{"compound": "Y₂OS₂", "space_group": "P2₁/c", "system": "Mg_Y defect, site 4e at 0.08 0.14 0.32, in the growth that favours it most", "method": "r²SCAN with HSE06 band edges", "remark": "further charges may be stable", "energy of formation for net charge 0 with the electron chemical potential at the VBM [eV]": 1.88, "energy of formation for net charge -1 with the electron chemical potential at the VBM [eV]": 2.33}
{"compound": "BaGaSnH", "space_group": "P3m1", "system": "B on Sn's site, in equilibrium with the phases into which the crystal would decompose", "method": "r²SCAN with HSE06 band edges", "energy of formation for net charge +1 with the electron chemical potential at the VBM [eV]": 3.19, "energy of formation for net charge 0 with the electron chemical potential at the VBM [eV]": 2.60, "energy of formation for net charge -1 with the electron chemical potential at the VBM [eV]": 2.83}